First-principles data

With TASK, we obtain for NaCrSe2 (R3m) a highest spin moment of any atom of 3.492 μB. Experiment gives NaCrSe2 (R-3m) an ordered moment of 2.36 μB (for Cr, powder neutron diffraction).

Calculations on cubic perovskite BaNpO₃ with PBEsol+U yield a highest spin moment of any atom of 2.622 μB.